DFT results

Compound  Symmetry  Method  Thermal pressure at 300 K (a) [MPa/K]  Thermal pressure at 300 K (b) [MPa/K]  Thermal pressure at 300 K (c) [MPa/K]
β-MoB2  R-3m  r2SCAN  3.9  3.9  5.5